According to DFT (r2SCAN), Ga6Ag2Ca (Immm, No. 71) has a closest Ga–Ga contact distance of 2.51 Å, a closest Ag–Ga contact distance of 2.64 Å and a closest Ca–Ga contact distance of 3.14 Å.
At the HISS+SOC level, AuAg2Li3F6 (C2/m, No. 12) shows a Debye temperature (elastic) of 240.7 K.
According to DFT (r2SCAN), the dilute limit of Zn doping in ScGe2 (Cmcm, No. 63) (remark: it replaces Ge; with a chemical potential of 0.0 eV for the replaced atom) has a solution energy relative to the elemental solute of 0.28 eV.
At the DFT (r2SCAN) level, Na2Se2O7 (P-1) shows a Frohlich constant for electrons of 3.24, an e⁻ polaron binding energy of 150 meV, a m*_pol (electron) of 1.3 m₀, a hole Fröhlich coupling constant of 10.5 and a mean longitudinal optical phonon energy of 44 meV.
According to DFT (r2SCAN), CuY2O4 (Cmce, No. 64) has a CBM effective mass of 1.50 m₀.
At the DFT (r2SCAN) level, LaY2Cu2Ga2 (R-3m) shows an elastic tensor component C11 of 138 GPa, an elastic tensor component C12 of 40.5 GPa, an elastic tensor component C13 of 42.0 GPa, an elastic tensor component C33 of 67.6 GPa, an elastic tensor component C44 of 33.3 GPa and an elastic tensor component C14 of 7.8 GPa.
At the hybrid DFT (HSE06) level, BiNaCs2 (Cmcm, No. 63) shows a calculated smallest direct band-gap energy E_g,dir of 0.82 eV, a calculated E_g^SOC of 0.27 eV and a calculated minimum direct band gap with spin-orbit coupling of 0.40 eV.
According to G0W0@r2SCAN (with r2SCAN's spin-orbit coupling added), Sr2OBr2 (Ibam, No. 72) has a calculated lowest direct G₀W₀ quasiparticle gap including SOC of 5.53 eV and a smallest vertical gap minus band gap by single-shot GW including spin-orbit effects of 0.03 eV.
At the r2SCAN+rVV10 level, CdMgTe2 (P3m1, No. 156) shows a ΔE_hull of 4 meV atom⁻¹, a cohesive energy of 2.81 eV per atom, a ρ_calc of 4.78 g/cm³ and a DFT+SOC formation energy of -0.761 eV per atom.
At the r2SCAN with HSE06 band edges level, the point defect Rb_i in RTP (RbTiO5P) (remark: further charges may be stable) shows a 0–0 transition energy for hole capture starting from charge state 0 of 3.74 eV, a relaxation energy for hole capture in charge state 0 of 0.92 eV, a mean phonon energy E_ph for capture of a hole by the 0 charge state of 98 meV, a S (Huang–Rhys, lower bound) for h⁺ capture at q = 0 of 9.4, a classical barrier ΔE_b for non-radiative hole capture in the 0 charge state of 2.17 eV and a peak emission energy E_em for hole capture at charge 0 (if radiative) of 2.83 eV.
At the hybrid DFT (HSE06) level, TiPbO4 (I4_1md, No. 109) shows a calculated bandgap energy of 2.5 eV.
At the r2SCAN+rVV10 level, CeOBr2 (P6_3/mmc, No. 194) shows a cerium electric field gradient (V_zz) of 25.3 ×10²¹ V/m², a η_Q(Ce) of 0.00, an oxygen electric field gradient (V_zz) of -2.18 ×10²¹ V/m², a η_Q(O) of 0.00, an absolute value of the nuclear quadrupole coupling constant of oxygen of 1.35 MHz and a max. NQR freq. (O) of 0.405 MHz.
According to DFT (r2SCAN), TiTl2Te3O12 (C2, No. 5) has a ΔE_hull of 0.0 meV atom⁻¹, a cohesive energy of 4.21 eV per atom, a ρ_calc of 6.60 g/cm³ and a DFT+SOC formation energy of -1.409 eV per atom.
At the r2SCAN+rVV10 level, PaPb3Tl2Se6 (C2/m, No. 12) shows a thallium electric field gradient (V_zz) of 2.33 ×10²¹ V/m² and a η_Q(Tl) of 0.66.
According to r2SCAN with HSE06 band edges, a BeAu/Ge(110) Schottky contact (remark: this method failed its lab check) has a φ_Bn of 0.66 eV and a φ_Bp of -0.01 eV.
According to r2SCAN+rVV10, Cu2CdSiSe4(010) (Pmn2_1) covered by CeO2(111) (Fm-3m) has a work of separation of 0.75 J/m², a shortest interfacial contact distance of 1.94 Å and an interfacial dipole of -0.47 eV.